DFT results

With rigid-ion Morse (force field), we obtain for O4SiTi (space group F-43m) a unit cell volume of 480.4 Å³ and a number of atoms in the cell of 24.
With optB86b-vdW, we obtain for Bi3I6Te2Tl (space group C2) a volume of the conventional unit cell (Z = 4) of 1992 Å³.
With r²SCAN+rVV10, we obtain for I2PSbZn4 (space group Pc) a volume of the unit cell of 445.4 Å³ and a number of formula units Z of 2.
With PET-MAD-S 1.6 (machine-learned potential), we obtain for Br6Cs2LiSb (space group Amm2) a unit cell volume of 714.4 Å³ and a number of formula units Z of 2.